Calculated properties

With r2SCAN, we obtain for the manganese palladium germanide MnPdGe (P-62m) a ΔH_f of -0.40 eV/atom. With r2SCAN, we obtain for Ce2CO (I4_1/amd) a ΔH_f of -1.76 eV/atom. Calculations on Mg5Ag intermetallic (P-62m) with r2SCAN yield a shear modulus μ of 31.7 GPa, an E of 77.8 GPa, a Poisson's ratio of 0.23, a density ρ of 3.08 g/cm³, a bulk modulus −V(∂P/∂V) of 47.6 GPa and a Ranganathan–Ostoja-Starzewski anisotropy index of 0.09. With r2SCAN+rVV10, we obtain for the AlPS4(100) surface (P2_1/c) a surface ionization potential (semilocal DFT) of 6.49 eV and a surface semi-local DFT electron affinity (EA) of 3.62 eV. With strained cells' levels (r2SCAN, without spin-orbit coupling), we obtain for half-Heusler ScNiSb an electron deformation potential of 0.8 eV. With r2SCAN, we obtain for Zr3ScFeCo3 (C2/c) a ΔH_f of -0.29 eV/atom. With r2SCAN, we obtain for ScRuSn intermetallic (I4/mmm) a D(E_F) of 0.27 per eV per atom. Calculations on LaMg10Ag2 intermetallic (Fmmm) with r2SCAN yield a bulk modulus K of 47 GPa. With r2SCAN, we obtain for AgPS2 (R-3) an in-plane (ab) hole effective mass of 2.3 mₑ and a hole effective mass along the c axis of 1.5 mₑ. Calculations on holes in Sc2Te3 (P-31c) with HSE06 + spin-orbit coupling yield a Seebeck coefficient S at T = 900 K and doping concentration 1e+18 cm⁻³ of 239 uV/K, a Seebeck coefficient S at T = 900 K and doping concentration 1e+19 cm⁻³ of 279 uV/K and a Seebeck coefficient S at T = 900 K and doping concentration 1e+20 cm⁻³ of 143 uV/K. Calculations on Mg replacing In neighboring C replacing P in indium phosphide InP with r2SCAN (remark: the host may rearrange around C_P–Mg_In(+2)) yield an E(+2/-1) - E_VBM of -0.25 eV. With r2SCAN, we obtain for the (100) surface of Ni2TaAl (Fm-3m) (ending in half a plane of Ni over TaAl) a vacuum work function of 4.58 eV. With r2SCAN with HSE06 band edges, we obtain for Ca on Na's site in KNa2P3O9 (P-1) (site 2i at 0.23 0.93 0.83, in the growth that favours it most) a defect formation enthalpy with the Fermi energy at midgap of 0.04 eV. With PBEsol, we obtain for KLi2CuO2 (I4/mmm) a ΔH_f of -1.30 eV/atom. Calculations on a (100) slab of lithium lead iodide LiPbI3 (P2_1/m) with r2SCAN yield a surface energy of 0.10 J m⁻². Calculations on VRh2Pd intermetallic (P4/mmm) with r2SCAN yield a magnetic transition temperature (MFA) of 227 K. With HSE06 + spin-orbit coupling, we obtain for electron carriers in barium strontium telluride BaSrTe4 (P4/nbm) a Seebeck coefficient S at T = 300 K and doping concentration 1e+18 cm⁻³ of -574 uV/K, a Seebeck coefficient S at T = 300 K and doping concentration 1e+19 cm⁻³ of -377 uV/K, a Seebeck coefficient S at T = 300 K and doping concentration 1e+20 cm⁻³ of -195 uV/K and a Seebeck coefficient S at T = 300 K and doping concentration 1e+21 cm⁻³ of -79 uV/K. With r2SCAN + spin-orbit coupling, we obtain for electron carriers in RbVO2(SeO4)·3H2O (P2_1) a highest power factor normalised by the relaxation time at 300 K of 17 ×10¹⁰ W/(m K² s), a highest power factor normalised by the relaxation time at 600 K of 23 ×10¹⁰ W/(m K² s) and a highest power factor normalised by the relaxation time at 900 K of 24 ×10¹⁰ W/(m K² s). With r2SCAN+U, we obtain for MnTiV4O12 (C2) a stiffness coefficient c44 of 40.8 GPa, a stiffness coefficient c55 of 30.3 GPa, a stiffness coefficient c66 of 48.9 GPa, a stiffness coefficient c15 of -2.7 GPa, a stiffness coefficient c25 of -18.3 GPa and a stiffness coefficient c35 of -15.1 GPa. With r2SCAN+rVV10, we obtain for O replacing N in LaPdGeN (P4/nmm) (substitution level 1/8) a DOS near E_F (about ±0.4 eV) of 0.368 states/eV per atom. With HSE06 + spin-orbit coupling, we obtain for the indium tin sulfide In2SnS (I-42d) a S (undoped, 300 K) of -328 uV/K, a S (undoped, 600 K) of -162 uV/K and a S (undoped, 900 K) of -123 uV/K. Calculations on MoWRu2Ni4Si10 (C2) with OFR2 yield a computed band gap E_g of 0.00 eV. With r2SCAN, we obtain for Ba2La3Sn4 intermetallic (P2_1/c) a stiffness coefficient c44 of 25.7 GPa, a stiffness coefficient c55 of 27.1 GPa, a stiffness coefficient c66 of 34.3 GPa, a stiffness coefficient c15 of -2.9 GPa, a stiffness coefficient c25 of -0.4 GPa and a stiffness coefficient c35 of -1.9 GPa. With r2SCAN, we obtain for FeGe4P4 (P1) a ratio of bulk to shear moduli (K/G) of 1.21, a speed of longitudinal sound waves of 6.59 km/s, a v_t of 4.13 km/s, an average sound velocity of 4.55 km/s, a Debye temp. of 523 K and a κ_L,min of 1.2 W/m-K.